crystal & symmetry & system & method & remark & result & lab value \\
\hline
tetragonal Sr$_{2}$MgAu$_{4}$Si$_{3}$ & P$\bar{4}$m2, no. 115 & neutral interstitial Au, periodic cell with 40 atoms & HSE06 & - & DOS within ~0.4 eV of E$_{F}$ 0.302 states/eV per atom & - \\
orthorhombic Sr$_{2}$In$_{3}$ & Cmce, no. 64 & - & r2SCAN & - & closest In–In contact distance 2.99 Å; shortest Sr–In bond length 3.45 Å & - \\
LuMn2Ga2C & P4/mmm & - & r2SCAN & - & net spin moment 0.00 Bohr magnetons per atom & - \\
rhombohedral CaSnO$_{3}$ (calcium metastannate) & R$\bar{3}$, no. 148 & temperature: 300 & Boltzmann equation in the hybrid HSE06 & - & average lattice thermal conductivity at 300 K from the Boltzmann transport equation (HSE06) 11.43 W/(m K); LTC in the most thermally resistive direction at 300 K from the phonon Boltzmann equation at the HSE06 level 8.73 W/(m K); κ$_{L}$,max/κ$_{L}$,min at 300 K (HSE06, BTE) 1.46; mode-averaged relative phonon linewidth ⟨Γ/ω⟩ (HSE06 + BTE, 300 K) 1.51 %; relative coherence contribution to the lattice thermal conductivity at 300 K (BTE, HSE06) 2.54 % & CaSnO3 (Pnma): thermal conductivity = 0.03 W/(cm K) (337.4 K, specimen density 5.08 g/cm3, 0.57% water absorption, second run) \\
triclinic ZnV$_{7}$O$_{17}$ & P$\bar{1}$, no. 2 & - & r2SCAN & - & K$_{0}$ 49 GPa & - \\
Li4TaNb3O12 & R3 & Ta vacancy & DD-RSH-CAM & - & charge-state transition level (-1/0) referenced to the VBM 3.05 eV; charge-state transition level (-1/0) under the CBM 3.19 eV; charge-state transition level (-5/-1) referenced to the VBM 3.26 eV; charge-state transition level (-5/-1) under the CBM 2.98 eV & - \\
monoclinic Rb$_{2}$SrSn$_{2}$Te$_{4}$ & C2/m, no. 12 & - & r2SCAN+rVV10 & - & E$_{f}$ -1.03 eV/atom & - \\
monoclinic MnNiS$_{4}$ & C2/m, no. 12 & isolated sheet, 1L nanosheet & MS-PBEl & - & surface EA 5.58 eV & - \\
monoclinic Sn$_{2}$ICl$_{3}$ & C2/m, no. 12 & - & r2SCAN+rVV10 & - & E above hull 61 meV atom⁻¹; crystal binding energy relative to isolated atoms 3.05 eV/atom; mass density 3.93 g/cc; formation enthalpy with spin-orbit coupling -0.980 eV/atom & - \\
monoclinic ScHf$_{5}$N$_{4}$ & C2/m, no. 12 & - & PET-OMat-S (machine-learned potential) & without LO-TO splitting & highest Γ-point phonon frequency 531 cm⁻¹ & - \\
monoclinic C$_{14}$H$_{19}$NO$_{3}$ & P2$_{1}$, no. 4 & - & r2SCAN+rVV10 & - & effective electron mass in the b direction 9.9 m_e; effective mass m$_{n}$* for electrons 2° away from the a axis 41 m_e & - \\
triclinic IrAs$_{3}$O$_{9}$ & P$\bar{1}$, no. 2 & - & r2SCAN & - & average QTAIM atomic volume of Ir 13.4 Å³; average QTAIM atomic volume of As 8.1 Å³; average QTAIM atomic volume of O 15.9 Å³ & - \\